formula & space group & theory & result \\
\hline
CaTiTaIr$_{2}$ & I$\bar{4}$m2 & r2SCAN & unscreened plasma energy of free electrons 3.47 eV; least unscreened plasma energy over polarisations 3.41 eV; lowest plasmon 13.16 eV; sunlight absorbed by an opaque piece 51 %; daylight through a 10 nm film 34 %; width of hyperbolic range 0.00 eV \\
NbVSi$_{2}$As$_{2}$ & P4mm & r2SCAN & unscreened plasma energy of free electrons 2.04 eV; lowest plasmon 20.51 eV; sunlight absorbed by an opaque piece 50 %; daylight through a 10 nm film 17 %; width of hyperbolic range 0.00 eV; mean interband ε2 from 800 to 2500 nm 18 \\
VCoNiAl & F$\bar{4}$3m & r2SCAN & unscreened plasma energy of free electrons 3.28 eV; lowest plasmon 16.85 eV; sunlight absorbed by an opaque piece 50 %; daylight through a 10 nm film 15 %; mean interband ε2 from 800 to 2500 nm 13 \\
Y$_{2}$Fe$_{3}$Co & R$\bar{3}$m & r2SCAN & unscreened plasma energy of free electrons 3.00 eV; lowest plasmon 8.32 eV; plasmonic quality −ε1/ε2 at 633 nm 0.20; sunlight absorbed by an opaque piece 41 %; daylight through a 10 nm film 23 %; width of hyperbolic range 0.00 eV \\
SrAuZnGe2 & I-4m2 & r2SCAN & unscreened plasma energy of free electrons 4.92 eV; least unscreened plasma energy over polarisations 4.52 eV; lowest plasmon 13.64 eV; sunlight absorbed by an opaque piece 47 %; daylight through a 10 nm film 29 %; width of hyperbolic range 0.00 eV \\
ScGeO & P4/nmm & r2SCAN & unscreened plasma energy of free electrons 6.60 eV; least unscreened plasma energy over polarisations 0.95 eV; lowest plasmon 14.36 eV; plasmonic quality −ε1/ε2 at 633 nm 0.39; sunlight absorbed by an opaque piece 40 % \\
Sc$_{4}$In$_{3}$Si & Pmm2 & r2SCAN & unscreened plasma energy of free electrons 3.12 eV; least unscreened plasma energy over polarisations 2.40 eV; lowest plasmon 13.11 eV; sunlight absorbed by an opaque piece 50 %; daylight through a 10 nm film 31 %; width of hyperbolic range 0.00 eV \\
Ti$_{2}$Rh$_{3}$Sn & P$\bar{3}$m1 & r2SCAN & unscreened plasma energy of free electrons 2.41 eV; least unscreened plasma energy over polarisations 2.26 eV; lowest plasmon 13.08 eV; sunlight absorbed by an opaque piece 48 %; daylight through a 10 nm film 25 %; width of hyperbolic range 0.00 eV \\
TcAl$_{6}$ & Cmcm & r2SCAN & unscreened plasma energy of free electrons 3.29 eV; least unscreened plasma energy over polarisations 2.52 eV; lowest plasmon 18.05 eV; sunlight absorbed by an opaque piece 45 %; daylight through a 10 nm film 15 %; width of hyperbolic range 0.00 eV \\
Au$_{8}$In$_{3}$Ga$_{2}$ & C2/m & r2SCAN & unscreened plasma energy of free electrons 5.77 eV; least unscreened plasma energy over polarisations 5.05 eV; lowest plasmon 10.86 eV; plasmonic quality −ε1/ε2 at 633 nm 1.1; sunlight absorbed by an opaque piece 22 %; daylight through a 10 nm film 22 % \\